{"compound": "LiMn3S4F2", "space_group": "P-3m1", "method": "rVV10", "cell volume V (10 atoms) [Å³]": 161.0}